According to WC, IrGe (space group P63/mmc) has a volume of the unit cell (Z = 2) of 64.42 Å³ and a volume per atom of 16.10 Å³.

According to MACE-MPA-0 (machine-learned potential), BaSnN (space group P42/mmc) has a volume of the unit cell (Z = 2) of 146.8 Å³.